DFT-r2SCAN gives Ca3MnS8Y3 in R-3m a principal component of the electric field gradient at the calcium site of -0.74 ×10²¹ V/m², an asymmetry parameter η of the Ca EFG tensor of 0.94, a magnitude of e²qQ/h at the Ca site of 0.727 MHz, a Ca NQR frequency ν_NQR (highest line) of 0.141 MHz, a principal component of the electric field gradient at the yttrium site of 2.65 ×10²¹ V/m² and an asymmetry parameter η of the Y EFG tensor of 0.70. DFT-r2SCAN predicts that In4MgPt in I4/mcm has a principal component of the electric field gradient at the magnesium site of -2.59 ×10²¹ V/m², an asymmetry parameter η of the Mg EFG tensor of 0.00, a magnitude of e²qQ/h at the Mg site of 12.5 MHz, a Mg NQR frequency ν_NQR (highest line) of 3.74 MHz, a principal component of the electric field gradient at the indium site of -5.48 ×10²¹ V/m² and an asymmetry parameter η of the In EFG tensor of 0.68. DFT-r2SCAN predicts that Ca2Ni in Cmcm has a principal component of the electric field gradient at the nickel site of 1.04 ×10²¹ V/m², an asymmetry parameter η of the Ni EFG tensor of 0.46, a magnitude of e²qQ/h at the Ni site of 4.08 MHz and a Ni NQR frequency ν_NQR (highest line) of 2.11 MHz. DFT-r2SCAN predicts that Cd4Cs3F12 in Im-3m has a principal component of the electric field gradient at the fluorine site of 13.1 ×10²¹ V/m² and an asymmetry parameter η of the F EFG tensor of 0.05.